| compound | symmetry | functional | remark | result |
|---|---|---|---|---|
| Cs2PtH4 | P42/mnm | r2SCAN | - | conventional cell volume (Z = 2) 336.8 Å³ |
| orthorhombic potassium cyanide | Pmmn, No. 59 | LDA | - | conventional cell volume 120.8 Å³; number of atoms in the cell 6; volume per atom 20.14 Å³ |
| rhombohedral PdFe | R$\bar{3}$m, No. 166 | EAM (force field) | - | conventional cell volume (hexagonal axes, 6 atoms) 79.69 Å³ |
| RuMo2Al | Fm-3m | PBE | - | conventional cell volume 243.5 Å³; number of atoms in the cell 16; volume per atom 15.22 Å³ |
| Pt4S3Se3Te2 | Pm | LDA | - | conventional cell volume 243.5 Å³; number of formula units Z 1; volume per atom 20.29 Å³ |
| rhombohedral sodium metaniobate | R3c, No. 161 | PBEsol | - | conventional cell volume (hexagonal axes) 356.8 Å³; number of formula units Z 6 |
| orthorhombic CrIr$_2$ | Cmcm, No. 63 | r2SCAN | - | conventional cell volume (12 atoms) 159.3 Å³ |
| orthorhombic W$_5$MoN$_6$ | Imm2, No. 44 | r2SCAN | - | conventional cell volume (24 atoms) 249.0 Å³ |
| monoclinic tetratitanium heptaoxide | C2/m, No. 12 | r2SCAN+U | - | conventional cell volume (22 atoms) 246.6 Å³ |
| rhombohedral SrMgRhZn | R3m, No. 160 | r2SCAN | - | conventional cell volume (hexagonal axes) 287.6 Å³; number of atoms in the cell 12 |
| orthorhombic NiAgSn$_8$ | C222, No. 21 | PET-OMat-S (machine-learned potential) | - | conventional cell volume (20 atoms) 502.1 Å³ |
| monoclinic Ag$_2$CmO$_4$ | C2/c, No. 15 | r2SCAN | - | conventional cell volume 368.8 Å³; number of atoms in the cell 28 |
| monoclinic hafnium triselenide | P2$_1$/m, No. 11 | r2SCAN+rVV10 | - | conventional cell volume (8 atoms) 188.9 Å³; volume per atom 23.62 Å³ |
| Mg3Sb2 | P-3m1 | PBEsol | - | conventional cell volume 128.1 Å³; number of formula units Z 1 |
| monoclinic lithium zirconium oxide | - | BEEF-vdW | - | conventional cell volume 249.6 Å³; number of atoms in the cell 24 |
| InGaO2 | R3m | PBE+D4 | - | conventional cell volume (hexagonal axes) 186.3 Å³; number of formula units Z 3; volume per atom 15.52 Å³ |
| trigonal Hf$_3$ZrW$_2$Si$_6$C$_{12}$ | P31m, No. 157 | PET-OMat-S (machine-learned potential) | - | conventional cell volume 306.2 Å³; number of atoms in the cell 24 |
| orthorhombic Y$_2$ZrScP$_2$ | Immm, No. 71 | HSE06 | - | conventional cell volume 249.5 Å³; number of atoms in the cell 12 |
| orthorhombic KAuTe$_5$ | Ibam, No. 72 | LDA | doubtful: it relaxed to a cell whose proportions differ from the given one's by over 8% | conventional cell volume 1773 Å³; number of atoms in the cell 56 |
| Nb5In3 | Cmmm | PBEsol | - | conventional cell volume 297.7 Å³; number of atoms in the cell 16; volume per atom 18.60 Å³ |
| monoclinic CaNb$_3$O$_8$ | Cm, No. 8 | r2SCAN | - | conventional cell volume 345.1 Å³; number of formula units Z 2; volume per atom 14.38 Å³ |
| cubic TiTcPdAl | F$\bar{4}$3m, No. 216 | WC | - | conventional cell volume 228.1 Å³; number of formula units Z 4 |
| hexagonal NaMgP | P6$_3$mc, No. 186 | PET-OMAD-S+D3(BJ) (machine-learned potential) | - | conventional cell volume (6 atoms) 139.1 Å³ |
| cubic MnPd$_2$As | Fm$\bar{3}$m, No. 225 | r2SCAN | - | conventional cell volume 244.6 Å³; number of formula units Z 4 |
| cubic Ca$_3$LaO$_4$ | Pm$\bar{3}$m, No. 221 | r2SCAN | - | conventional cell volume (Z = 1) 118.5 Å³; volume per atom 14.81 Å³ |
| tetragonal yttrium oxytelluride | I4/mmm, No. 139 | PBE | - | conventional cell volume 194.0 Å³; number of atoms in the cell 10; volume per atom 19.40 Å³ |
| tetragonal Ba$_{12}$TiO$_8$(O$_2$)$_6$ | P$\bar{4}$, No. 81 | r2SCAN | - | conventional cell volume (33 atoms) 642.5 Å³ |
| monoclinic Cu$_5$Sn | C2, No. 5 | PBEsol | - | conventional cell volume (Z = 2) 155.5 Å³ |
| tetragonal Ni$_2$AuAl | P4/mmm, No. 123 | r2SCAN | - | conventional cell volume (4 atoms) 50.92 Å³ |
| hexagonal CoP$_6$Te$_2$ | P$\bar{6}$2m, No. 189 | LDA | - | conventional cell volume (Z = 1) 169.8 Å³ |
| orthorhombic calcium selenate | Cmcm, No. 63 | PBEsol | - | conventional cell volume (24 atoms) 333.0 Å³; volume per atom 13.88 Å³ |
| orthorhombic NiPd$_3$Au$_2$Zn$_2$ | Fmmm, No. 69 | r2SCAN | - | conventional cell volume 469.5 Å³; number of atoms in the cell 32; volume per atom 14.67 Å³ |